{"compound": "Sc-Zr-Fe compound Sc4ZrFe5", "space_group": "P4/mmm", "method": "r²SCAN", "spin polarization ratio near the Fermi energy [%]": -59.54, "highest spin magnetic moment among all atomic sites [μ_B]": 2.720}